crystal & symmetry & method & result \\
\hline
strontium indium protactinium oxide SrInPaO$_{5}$ & C2/c & r2SCAN & electron effective mass for density of states calculations 0.66 mₑ; conduction-band effective DOS at room temperature 1.4e+19 cm^-3; energy offset of the second conduction band from the first 0.32 eV; hole effective mass 1.5 mₑ; valence-band density-of-states effective mass 2.2 mₑ; N$_{v}$ at room temperature 8.4e+19 cm^-3 \\
KNa2BiCl6 & R3 & r²SCAN+rVV10 & electron effective mass for density of states calculations 1.5 mₑ; conduction-band effective DOS at room temperature 4.6e+19 cm^-3; energy offset of the second conduction band from the first 0.34 eV; hole effective mass 12 mₑ; valence-band density-of-states effective mass 16 mₑ; N$_{v}$ at room temperature 1.6e+21 cm^-3 \\
BiInTeO$_{6}$ & P$\bar{3}$1c & r2SCAN & electron effective mass for density of states calculations 0.51 mₑ; conduction-band effective DOS at room temperature 9.2e+18 cm^-3; energy offset of the second conduction band from the first 0.98 eV; hole effective mass 0.74 mₑ; valence-band density-of-states effective mass 1.1 mₑ; N$_{v}$ at room temperature 3e+19 cm^-3 \\
francium dysprosium silver fluoride Fr$_{2}$DyAgF$_{6}$ & Fm$\bar{3}$m & r2SCAN & electron effective mass for density of states calculations 0.45 mₑ; conduction-band effective DOS at room temperature 7.7e+18 cm^-3; energy offset of the second conduction band from the first 2.76 eV; hole effective mass 3.9 mₑ; valence-band density-of-states effective mass 20 mₑ; N$_{v}$ at room temperature 2.3e+21 cm^-3 \\
Cu$_{2}$Ga$_{2}$TeSe$_{3}$ & C2 & r2SCAN & electron effective mass for density of states calculations 0.082 mₑ; conduction-band effective DOS at room temperature 5.9e+17 cm^-3; energy offset of the second conduction band from the first 1.44 eV; hole effective mass 0.59 mₑ; valence-band density-of-states effective mass 0.72 mₑ; N$_{v}$ at room temperature 1.5e+19 cm^-3 \\
cesium lithium rhenium oxide CsLiRe$_{2}$O$_{8}$ & P$\bar{3}$m1 & r2SCAN & electron effective mass for density of states calculations 15 mₑ; conduction-band effective DOS at room temperature 1.4e+21 cm^-3; energy offset of the second conduction band from the first 0.00 eV; hole effective mass 5.7 mₑ; valence-band density-of-states effective mass 6.9 mₑ; N$_{v}$ at room temperature 4.6e+20 cm^-3 \\
strontium aluminum molybdenum oxide Sr$_{2}$AlMoO$_{6}$ & I4/mmm & r²SCAN+U & electron effective mass for density of states calculations 2.4 mₑ; conduction-band effective DOS at room temperature 9.2e+19 cm^-3; energy of the next same-spin conduction band above the lowest conduction band 0.13 eV; hole effective mass 2.4 mₑ; valence-band density-of-states effective mass 3.4 mₑ; N$_{v}$ at room temperature 1.6e+20 cm^-3 \\
AgGaSiSe$_{4}$ & I$\bar{4}$ & r²SCAN+rVV10 & electron effective mass for density of states calculations 0.24 mₑ; conduction-band effective DOS at room temperature 3e+18 cm^-3; energy offset of the second conduction band from the first 1.04 eV; hole effective mass 1.6 mₑ; valence-band density-of-states effective mass 5.8 mₑ; N$_{v}$ at room temperature 3.5e+20 cm^-3 \\